When Sc4Ga3Al (space group Pmm2) is calculated with DFT-r2SCAN, the N(EF) is 0.70 per eV per atom.
When Ga7 Sn1 (space group I4/mmm) is calculated with DFT-r2SCAN, the N(EF) is 0.37 per eV per atom.
We ran DFT-r2SCAN on As1 Hf1 Pd1 (space group I4/mmm) and found that its N(EF) is 0.36 per eV per atom.
When Au4 Y1 Zn3 (space group R-3m) is calculated with DFT-r2SCAN, the N(EF) is 0.37 per eV per atom.
We ran DFT-r2SCAN on CaPdSi2 (space group Immm) and found that its N(EF) is 0.31 per eV per atom.
We ran DFT-r2SCAN on Pt4 Sc3 Zr1 (space group I4/mmm) and found that its N(EF) is 0.69 per eV per atom.
When Cu1 La4 Ni3 (space group Pmm2) is calculated with DFT-r2SCAN, the N(EF) is 0.90 per eV per atom.
We ran DFT-r2SCAN on Ta2WCr (space group P4/mmm) and found that its N(EF) is 0.78 per eV per atom.
We ran DFT-r2SCAN on Au4 Sn4 Sr3 (space group Immm) and found that its N(EF) is 0.40 per eV per atom.
We ran DFT-r2SCAN on As1 Pd6 Zn5 (space group Immm) and found that its N(EF) is 0.32 per eV per atom.
When Cu1 Ru1 Zr4 (space group Cmmm) is calculated with DFT-r2SCAN, the N(EF) is 0.57 per eV per atom.
We ran DFT-r2SCAN on Mn1 Na1 Ni1 Te3 (space group P21/m) and found that its N(EF) is 0.42 per eV per atom.
We ran r²SCAN+rVV10 on Ag2 Sc1 Te3 (space group P21/m) and found that its N(EF) is 0.38 per eV per atom.
We ran DFT-r2SCAN on MgPd2Ag6 (space group C2/m) and found that its N(EF) is 0.27 per eV per atom.
When As1 Cu2 (space group P4/nmm) is calculated with DFT-r2SCAN, the N(EF) is 0.32 per eV per atom.
When LaScAu4Al2 (space group R-3m) is calculated with DFT-r2SCAN, the N(EF) is 0.49 per eV per atom.
We ran DFT-r2SCAN on Ag2 Si2 Tb1 (space group I4/mmm) and found that its N(EF) is 0.19 per eV per atom.
We ran DFT-r2SCAN on C3 Ge3 Sc4 V2 (space group C2/c) and found that its N(EF) is 0.44 per eV per atom.
We ran DFT-r2SCAN on Nb1 Ta8 W2 (space group C2/m) and found that its N(EF) is 1.00 per eV per atom.
When Fe3Pt4Cu2 (space group C2/m) is calculated with DFT-r2SCAN, the N(EF) is 0.39 per eV per atom.
We ran DFT-r2SCAN on B1 Ba1 Ga1 Ir2 (space group I4mm) and found that its N(EF) is 0.13 per eV per atom.
We ran DFT-r2SCAN on Cu2 Pt1 Si1 (space group Immm) and found that its N(EF) is 0.26 per eV per atom.
When B2 Co1 Fe1 Hf1 (space group I-4m2) is calculated with DFT-r2SCAN, the N(EF) is 0.51 per eV per atom.
When Sr2Ga3Al5 (space group Ibam) is calculated with DFT-r2SCAN, the N(EF) is 0.21 per eV per atom.
When Y2Rh3Pt (space group R-3m) is calculated with DFT-r2SCAN, the N(EF) is 0.65 per eV per atom.
When Fe3RhIr12 (space group P4/mmm) is calculated with DFT-r2SCAN, the N(EF) is 0.83 per eV per atom.
When Ir1 Rh3 Zn4 (space group P4/mmm) is calculated with DFT-r2SCAN, the N(EF) is 0.55 per eV per atom.
We ran DFT-r2SCAN on Cd2 Na3 Pd3 (space group P-62m) and found that its N(EF) is 0.25 per eV per atom.
When Ca1 Co1 Ge2 (space group Cmcm) is calculated with DFT-r2SCAN, the N(EF) is 0.55 per eV per atom.
We ran DFT-r2SCAN on Al1 Ca2 Si3 (space group Imm2) and found that its N(EF) is 0.29 per eV per atom.
When Ag2 Cl8 Cs1 Ir1 (space group P-1) is calculated with r²SCAN+rVV10, the N(EF) is 0.41 per eV per atom.
We ran DFT-r2SCAN on Ga4 Sn2 Sr3 (space group C2/m) and found that its N(EF) is 0.26 per eV per atom.